Computed values

crystal & functional & remark & material density [g cm⁻³] \\
\hline
ZnO-ZrO$_2$-Ga$_2$O$_3$-SnO$_2$ glass (30.4 mol% ZrO$_2$, 8.7 mol% Ga$_2$O$_3$ and 7.6 mol% SnO$_2$, balance ZnO) & r2SCAN+rVV10 & a learned potential made the glass & 5.60 \\